Calculated properties

CuTeCl5 in #5, temperature: 300 / derived from AMSET without the carriers' screening of phonons (r²SCAN's bands fitted to HSE06's, with spin-orbit coupling), and from the phonons' Boltzmann equation (r²SCAN+U+rVV10) / peak n-type ZT at 300 K with the calculated lattice thermal conductivity: 0.27